cubic Zn3CdS4 [#215] | r2SCAN | enthalpy of formation: -0.92 eV/atom
Rb2Sr2W3O12 [C2] | r2SCAN | enthalpy of formation: -2.60 eV/atom
orthorhombic InCa2SbTe4 [#65] | r2SCAN+rVV10 | enthalpy of formation: -1.05 eV/atom
monoclinic InLu2Rb3O6 [#12] | HSE06 | enthalpy of formation: -2.31 eV/atom
RhBe [P213] | r2SCAN | enthalpy of formation: -0.41 eV/atom
TlMn3AlO8 [R3m] | r2SCAN+rVV10 | enthalpy of formation: -2.15 eV/atom
Ba2AlSbO6 [Fm-3m] | HSE06 | enthalpy of formation: -2.51 eV/atom
KMgN [Cmce] | r2SCAN | enthalpy of formation: -0.29 eV/atom
monoclinic Te4IBr [#12] | rev-vdW-DF2 | enthalpy of formation: -0.10 eV/atom
WSBr4 [P-1] | PBE | enthalpy of formation: -0.51 eV/atom
trigonal Zr2Hf2S3 [#164] | r2SCAN | enthalpy of formation: -1.51 eV/atom
hexagonal NaRbO2 [#194] | r2SCAN | enthalpy of formation: -1.15 eV/atom
orthorhombic NiTlCs2O4 [#36] | r2SCAN+U | enthalpy of formation: -1.14 eV/atom
hexagonal In2PI [#187] | LDA (remark: doubtful: it includes the strain energy of another functional's geometry) | enthalpy of formation: -0.07 eV/atom
Ca2LaCu6 [P6/mmm] | r2SCAN | enthalpy of formation: -0.11 eV/atom
hexagonal MgNa2Si [#194] | r2SCAN | enthalpy of formation: -0.09 eV/atom
fergusonite lanthanum niobate [#15] | PBE (remark: doubtful: it includes the strain energy of another functional's geometry) | enthalpy of formation: -3.13 eV/atom
tetragonal SrBa2Br6 [#139] | r2SCAN+rVV10 | enthalpy of formation: -2.48 eV/atom
olivine-type ScLiSiO4 | r2SCAN | enthalpy of formation: -3.23 eV/atom
rhombohedral AlIr2Th [#166] | r2SCAN | enthalpy of formation: -1.01 eV/atom
monoclinic Ag2Cr2O7 (silver(I) dichromate) [#12] | r2SCAN+rVV10 | enthalpy of formation: -1.40 eV/atom [observed: Ag2Cr2O7 (P-1): formation enthalpy -1218 kJ/mol, or -1.148 eV/atom (298 K)]
orthorhombic MoW2TaS8 [#25] | r2SCAN+rVV10 (remark: doubtful: it includes the strain energy of another functional's geometry) | enthalpy of formation: -1.06 eV/atom
orthorhombic Al4La3 [#71] | r2SCAN | enthalpy of formation: -0.45 eV/atom
tetragonal SnTa6Si2 [#140] | r2SCAN | enthalpy of formation: -0.29 eV/atom